We ran r2SCAN+rVV10 on a-Si0.53H0.36N0.11 (2.211 g/cm3) (remark: a learned potential made the glass) and found that its Young's modulus E is 92.5 GPa, its ⟨CN⟩ is 3.85, its average bond length is 2.153 Å, its ΔE_form is -0.0349 eV/atom and its calculated pressure is 5.1 GPa. When amorphous Si53C47 at 2.670 g/cm³ is calculated with r2SCAN+rVV10 (remark: a learned potential made the glass), the Young's modulus E is 251 GPa, the average bond length is 1.961 Å, the ΔE_form is 0.198 eV/atom and the calculated pressure is -12 GPa.